Within LDA, TiNi₂Pt in No. 123 (remark: doubtful: the average over energy may be far from the value at the Fermi level itself, and can even change the other way) is found to have a density of states within about 0.2 eV of the Fermi level of 0.359 states/eV per atom. Within r²SCAN, Sc3Ni2Ag in P4/mmm (+1.2% biaxial strain in the (100) plane) is found to have a volume of 17.3 Å³ per atom. Within r²SCAN, V₃W₂ in No. 69 is found to have a density of states within about 0.4 eV of the Fermi level of 1.026 states/eV per atom. Within r2SCAN with spin–orbit coupling, electron carriers in Sb₄O₅Br₂ in No. 14 is found to have a highest power factor over relaxation time (300 K) of 5.0 ×10¹⁰ W/(m K² s) and a highest power factor over relaxation time (900 K) of 29 ×10¹⁰ W/(m K² s).